According to PBEsol, ordered Sn<sub>0.6</sub>Si<sub>0.3</sub>Ge<sub>0.1</sub> in R3m has a cell volume V (hexagonal axes, 30 atoms) of 864.0 Å³ and a volume per atom of 28.80 Å³.

According to HISS, Ga7P5Sb2 in R3m has a cell volume V (hexagonal axes, Z = 3) of 932.8 Å³.

At the HSE06+D3 level, Sb<sub>2</sub>SeS<sub>2</sub> in Pnma shows a cell volume V of 524.6 Å³ and a number of formula units Z of 4.

According to PBEsol, BaIrO<sub>3</sub> in Pm-3m (remark: doubtful) has a cell volume V of 64.29 Å³ and a number of atoms in the cell of 5.